Calculated properties

Task: estimate the DFT-r2SCAN result for tetragonal Ca2ScNi7P3 (I-4m2).
Answer: absorption of a small sphere in water (400 to 700 nm) 20 μm²/μm³ and absorption of a small sphere in water (700 to 1350 nm) 5.6 μm²/μm³

Q: What does the study of a defect in DD-RSH-CAM (with r²SCAN's lattice and size correction) give for Y(i) in YAG (yttrium aluminum garnet)?
A: The defect's donor level by DD-RSH-CAM, below the conduction-band bottom is 1.20 eV and the defect's deepest level by DD-RSH-CAM, from the nearer band edge is 1.66 eV.

Q: What does DFT-r2SCAN give for monoclinic Sc5CO5 (C2/m)?
A: The field gradient Vzz (C) is -0.25 ×10²¹ V/m² and the field gradient's asymmetry (C) is 0.56.

Q: What does optB88-vdW give for monoclinic CuSn2GaO4 (C2/m)?
A: The formation energy is -1.39 eV per atom.

Task: estimate the DFT-r2SCAN result for orthorhombic In2Sn4Bi (Cmmm).
Answer: permittivity at 633 nm (ε1) -38 and permittivity at 633 nm (ε2) 22

Q: What does r²SCAN+rVV10 give for monoclinic Tl2TbBiSe4 (P2/m)?
A: The formation energy is -1.05 eV per atom.

Q: What does DFT-r2SCAN give for ZrTi2S (Cmc21)?
A: The density is 5.44 g/cm³, the cohesive energy is 5.32 eV/atom and the states at Fermi level is 0.692 per eV per atom.

Task: estimate the DFT-r2SCAN result for EuTiSiO5 (C2/c).
Answer: site moments (Eu) 6.50 μB and site moments (Ti) 0.20 μB

Task: estimate the DFT-r2SCAN result for the (104) surface of Ir4Ge5 (P-4c2) (ending in Ge over 2 Ge).
Answer: work function 4.67 eV

Q: What does DFT-r2SCAN give for hexagonal Ca3As2P (P-62m) (uniaxial [0001] strain of +0.75%)?
A: The lowest optical phonon at the zone centre (negative if imaginary) is 92.29 cm⁻¹.

Task: estimate the r²SCAN+rVV10 with HSE06 band edges result for H(i) in orthorhombic Ba2CaBi2 (Cmc21) (optimal growth conditions for forming the defect).
Answer: formation energy with Fermi level in mid gap 0.97 eV

Q: What does r²SCAN+rVV10 give for rhombohedral Rb3UNp3Se8 (R-3m)?
A: The volume is 33.5 Å³ per atom.

Q: What does DFT-r2SCAN give for monoclinic MnGeSi2N5 (Cm) (remark: the magnetic order is undecided)?
A: The magnetic moment is 0.00 μB per atom.

Q: What does r²SCAN+rVV10 with HSE06 band edges give for Rb vacancy in Rb2TbScTe4 (P2/m) (site 1a at 0 0 0, in the growth that favours it most) (remark: further charges may be stable)?
A: The formation energy with Fermi level in mid gap is -0.05 eV.

Q: What does DFT-HSE06 give for monoclinic Nb2Te3 (P21/m)?
A: The calculated band gap with spin-orbit coupling is 0.00 eV.

Task: estimate the MEAM (force field) result for hexagonal metallic rhodium (P63/mmc) (+2% (0001) biaxial strain).
Answer: energy relative to the unstrained cell 19.06 meV/atom and mean in-plane stress, positive in tension 10.58 GPa